crystal  space group  theory  result
Hf2CO  I4_1/amd, No. 141  LAK  cell volume 197.8 Å³; number of formula units Z 4; volume per atom 12.36 Å³
Co3Si  P6_3/mmc, No. 194  rVV10  unit cell volume 84.79 Å³; number of formula units Z 2
Pt3Cs2S4  Fmmm, No. 69  r²SCAN+rVV10  conventional cell volume (36 atoms) 943.6 Å³
Bi2Sr3  R-3, No. 148  PET-MAD-S 1.6 (machine-learned potential)  volume of the unit cell (hexagonal axes) 1828 Å³; number of formula units Z 9